Simulation summary

Crystal  Symmetry  Method  Volume of the unit cell [Å³]  Number of atoms in the cell  Volume per atom [Å³]
ZnC2S4  P21/c  rev-vdW-DF2  258.2  14  18.44